Calculated properties

Q: What does r²SCAN+rVV10 give for C2H5O6P (space group P21/c)?
A: The distance to the next valence band is 0.00 eV.